1. AtI [Cmcm]: r2SCAN+rVV10 unit cell volume 350.6 Å³, number of atoms in the cell 8
2. K5InO2S [P4/mmm]: SCAN+rVV10 volume of the conventional unit cell 254.0 Å³, number of atoms in the cell 9, volume per atom 28.22 Å³